{"formula": "Sr2MnPbTe4", "sg": "P2/m", "xc": "r²SCAN", "mean distance between the manganese site and the 6 closest atoms [Å]": 3.075}